DFT results

Ni₂In₃ on 6H-SiC(0001) by r²SCAN -> interface energy 1.55 J/m²
Cr₃Si on Si(100) by r²SCAN -> interface energy 1.80 J/m²